MgTiO3 (space group R32), R32 order with 75% unlike pairs by RPA@r2SCAN => energy relative to the R-3 order with 25% unlike pairs 54.47 meV/atom